Formula & Symmetry & Method & ΔH_fus (DFT-corrected potential) [kJ/mol] & Relative volume change upon melting from a DFT-corrected interatomic potential [%] & Melting point [K] \\
\hline
Zr5BN4 & I4/m & PET-MAD corrected by r²SCAN, by thermodynamic integration & 582 & 17.9 & 3121 \\
Y8C3N & R-3m & PET-OMat corrected by r²SCAN+rVV10, by thermodynamic integration & 329 & 4.3 & 1827 \\